| formula | space group | case | method | remark | result |
|---|---|---|---|---|---|
| ScY6Te8 | #225 | - | r2SCAN+rVV10 | - | elastic tensor component C11 150 GPa; elastic tensor component C12 14.2 GPa; elastic tensor component C44 19.0 GPa |
| Ti2Hf3Sc | #189 | - | r2SCAN | - | average interband ε₂ between 800 and 2500 nm 40 |
| TiZrN | #12 | - | HSEsol | - | calculated E_gap 0.00 eV |
| GaPd4Pt4 | #139 | - | r2SCAN | - | density of states N(E) averaged over approximately EF ± 0.2 eV 0.958 states/eV per atom; Hill-averaged shear modulus GH 56.74 GPa; isotropic Young's modulus in the Voigt–Reuss–Hill (VRH) scheme 156.8 GPa; c11 301.1 GPa; c12 153.3 GPa; c13 203.0 GPa |
| C12H16CaK2N12O16 | #12 | v_O defect | DD-RSH-CAM | further charges may be stable | (2+/+) CTL above the VBM 2.53 eV; (2+/+) CTL below the CBM 6.25 eV; (+/0) CTL above the VBM 2.69 eV; (+/0) CTL below the CBM 6.09 eV; (0/−) CTL above the VBM 7.58 eV; (0/−) CTL below the CBM 1.20 eV |
| Ca4GeN4 | C2/c | - | r2SCAN | - | magnetic moment per atom 0.00 μB/atom |
| ZnCu2Y | #62 | - | r2SCAN | - | hyperbolic bandwidth 0.00 eV; average interband ε₂ between 800 and 2500 nm 37 |
| Ca2AuSn | P4/mmm | - | r2SCAN | - | density of states at the Fermi level 0.37 per eV per atom |
| Al7Rh8Sb | #227 | distant dopant pair | r2SCAN | - | minimum distance between the two antimony atoms 5.231 Å |
| CuRh6Sc5 | #71 | - | r2SCAN | - | ħω_p 4.33 eV; square root of the mean-square Fermi velocity 6.24 ×10⁵ m/s; figure of merit ρ0λ 17.0 ×10⁻¹⁶ Ω m²; smallest principal plasma frequency 4.01 eV; maximum plasma energy ħω_p 4.52 eV; ρ × λ (best axis) 15.7 ×10⁻¹⁶ Ω m² |
| GaAuPdZr | #216 | - | r2SCAN | - | ħω_p 5.10 eV; square root of the mean-square Fermi velocity 6.69 ×10⁵ m/s; figure of merit ρ0λ 13.0 ×10⁻¹⁶ Ω m² |
| Rh3NiCo4Ru4 | #42 | - | MACE-MPA-0 (machine-learned potential) | - | Hill-averaged shear modulus GH 126.9 GPa; isotropic Young's modulus in the Voigt–Reuss–Hill (VRH) scheme 326.0 GPa; maximum phonon frequency at Γ (simulation cell) 223.5 cm^-1; mixing enthalpy with respect to Pmm2 RuCoNi and Pmm2 RuCoRh 3.669 meV atom⁻¹; polycrystalline Poisson's ratio ν (Hill average) 0.284; longitudinal wave velocity of the polycrystalline aggregate 6.257 km/s |
| Zr3Lu4O12 | #2 | mobile electrons | r2SCAN+SOC | - | max. power factor/τ (T = 300 K) 6.6 ×10¹⁰ W/(m K² s); max. power factor/τ (T = 600 K) 13 ×10¹⁰ W/(m K² s); max. power factor/τ (T = 900 K) 15 ×10¹⁰ W/(m K² s) |
| Ga4Ni3Y | #123 | - | r2SCAN | - | modulus of rigidity 38.8 GPa; tensile modulus 105 GPa; negative ratio of transverse to axial strain 0.36; D_calc 7.26 g/cm3; K 121 GPa; universal anisotropy index (5G_V/GR + KV/KR − 6) 0.39 |
| CaCoRuO6 | P312 | - | r2SCAN+U | - | magnitude of the Co quadrupole coupling constant 3.60 MHz; highest ν_NQR(Co) 0.762 MHz; Vzz(Ru) -7.96 ×10²¹ V/m²; asymmetry parameter η of the Ru EFG tensor 0.08; magnitude of the Ru quadrupole coupling constant 88.6 MHz; highest ν_NQR(Ru) 26.5 MHz |
| Pt3Rh | #139 | Au_Rh defect, substituted fraction x = 1/8 | mBEEF | - | density of states N(E) averaged over approximately EF ± 0.4 eV 1.506 states/eV per atom |
| Sn2Ga4Sr3 | #12 | recoil-free γ-ray resonance absorption by tin-119 | r2SCAN | - | Sn isomer shift δ (vs. CaSnO3 or SnO2) 1.80 mm/s; electric quadrupole splitting at the tin nucleus 0.66 mm/s; Vzz(Sn) -7.91 ×10²¹ V/m²; asymmetry parameter η of the Sn EFG tensor 0.03 |
| Mg(OH)F | Pnma | (101) surface, ending in H over F, from the bulk band edges | r2SCAN | - | E_vac − E_VBM 6.93 eV |
| VPt2/Cd2SeTe(001) stack | - | - | r2SCAN | - | specific interface energy γi 1.11 J/m^2 |
| (131) Pt5Fe surface | #65 | - | r2SCAN | - | γ_surf 1.76 J/m^2 |
| NiV2B2 | #127 | - | r2SCAN | - | bulk modulus B0 279 GPa |
| CuBaSeF | #129 | Br_Se defect, optimal growth conditions for forming the defect | r2SCAN with HSE06 band edges | - | defect formation energy of the +1 charge state for EF at the valence band edge 0.50 eV; defect formation energy of the 0 charge state for EF at the valence band edge 2.95 eV; defect formation energy of the -1 charge state for EF at the valence band edge 4.52 eV |
| ordered ZnGe0.5Si0.5N2 | #82 | C_N defect | r2SCAN with HSE06 band edges | - | no. of unpaired electrons for defect charge +3 0.00; no. of unpaired electrons for defect charge +2 1; no. of unpaired electrons for defect charge +1 0.00; no. of unpaired electrons for defect charge 0 1; no. of unpaired electrons for defect charge -1 0.00 |
| ordered Mg0.25Cd0.75CO3 | #148 | - | r2SCAN | - | Vzz(Mg) -0.03 ×10²¹ V/m²; asymmetry parameter η of the Mg EFG tensor 0.00; magnitude of the Mg quadrupole coupling constant 0.147 MHz; highest ν_NQR(Mg) 0.044 MHz |